Simulation summary

SevenNet-l3i5 (machine-learned potential) predicts that ScGaAlN3 [I4mm] has a unit-cell volume of 120.3 Å³ and a number of formula units Z of 2.

DFT (r2SCAN) predicts that Te8 Y6 Zr1 [P-1, no. 2] has a unit cell volume (Z = 1) of 453.6 Å³ and a volume per atom of 30.24 Å³.